Calculated properties

Ni2Rh2IrPt2 in C2/m by r²SCAN (remark: metallic, and in good metals electrons carry most of the heat) -> ratio of bulk to shear moduli (K/G) 2.29, P-wave velocity VP 4.95 km/s, transverse acoustic velocity 2.60 km/s, Debye velocity 2.91 km/s, characteristic Debye temperature Θ 364 K, minimum phonon thermal conductivity 0.99 W/m·K
TiSn(PO4)2 in P21/m, at 300 K by r²SCAN -> lattice thermal conductivity along the a axis 3.0 W/m·K, phonon thermal conductivity along b 3.5 W/m·K, c-axis lattice thermal conductivity 2.1 W/m·K